crystal, space group, functional, result
Mg3PdCu, Cmcm, DFT (r2SCAN), average Bader volume of Mg 7.6 Å3; average Bader volume of Pd 35.2 Å3; average Bader volume of Cu 26.1 Å3
Ag2Au2Zn7, Imm2, DFT (r2SCAN), average Bader volume of Ag 17.6 Å3; average Bader volume of Au 21.4 Å3; average Bader volume of Zn 13.5 Å3
K3LiMg2Cl8, P-3m1, r2SCAN+rVV10, average Bader volume of K 22.8 Å3; average Bader volume of Li 3.6 Å3; average Bader volume of Mg 5.8 Å3; average Bader volume of Cl 36.3 Å3
GeO2, R32, DFT (r2SCAN), average Bader volume of Ge 7.9 Å3; average Bader volume of O 18.6 Å3
RbAgAc2F8, Pmmm, DFT (r2SCAN), average Bader volume of Rb 23.5 Å3; average Bader volume of Ag 21.1 Å3; average Bader volume of Ac 21.5 Å3; average Bader volume of F 15.7 Å3
La8As3PS4, R-3m, r2SCAN+rVV10, average Bader volume of La 22.7 Å3; average Bader volume of As 33.8 Å3; average Bader volume of P 32.2 Å3; average Bader volume of S 29.6 Å3
phosgenite-type Pb2(CO3)Br2, -, DFT (r2SCAN), average Bader volume of Pb 22.4 Å3; average Bader volume of C 3.3 Å3; average Bader volume of O 13.8 Å3; average Bader volume of Br 35.3 Å3
CaPt2Si3, C2/m, DFT (r2SCAN), average Bader volume of Ca 12.7 Å3; average Bader volume of Pt 23.9 Å3; average Bader volume of Si 13.4 Å3
SrLaI5, P21/m, r2SCAN+rVV10, average Bader volume of Sr 20.8 Å3; average Bader volume of La 23.0 Å3; average Bader volume of I 49.4 Å3
K3Li3As2, R-3m, r2SCAN+rVV10, average Bader volume of K 24.6 Å3; average Bader volume of Li 4.7 Å3; average Bader volume of As 67.5 Å3
Mg4IrAu2, R-3m, DFT (r2SCAN), average Bader volume of Mg 6.1 Å3; average Bader volume of Ir 28.6 Å3; average Bader volume of Au 37.2 Å3
W3Mo13, Amm2, DFT (r2SCAN), average Bader volume of W 16.7 Å3; average Bader volume of Mo 15.4 Å3
KBiSnI6, P312, r2SCAN+rVV10, average Bader volume of K 22.9 Å3; average Bader volume of Bi 24.5 Å3; average Bader volume of Sn 25.1 Å3; average Bader volume of I 54.0 Å3
K2SnHBr5, Cmc2_1, r2SCAN+rVV10, average Bader volume of K 21.1 Å3; average Bader volume of Sn 23.9 Å3; average Bader volume of H 5.2 Å3; average Bader volume of Br 39.6 Å3
ThI3Cl, C2/m, r2SCAN+rVV10, average Bader volume of Th 22.1 Å3; average Bader volume of I 49.0 Å3; average Bader volume of Cl 32.0 Å3
Fe3Cr2V(PO4)6, P1, r2SCAN+U, average Bader volume of Fe 7.5 Å3; average Bader volume of Cr 8.8 Å3; average Bader volume of V 7.8 Å3; average Bader volume of P 2.8 Å3; average Bader volume of O 14.7 Å3